crystal & space group & method & result \\
\hline
huntite-type GdAl$_{3}$(BO$_{3}$)$_{4}$ & - & r2SCAN shifted to the HSE06 gap & long-wavelength index of refraction 1.68; electronic contribution to the dielectric constant 2.81; refractive index at 589 nm 1.69; optical anisotropy Δn in the long-wavelength limit 0.054; birefringence (λ = 589 nm) 0.055; Abbe number V$_{d}$ 99 \\
TiV2Ir & P42/mmc & r2SCAN & calculated energy band gap 0.00 eV \\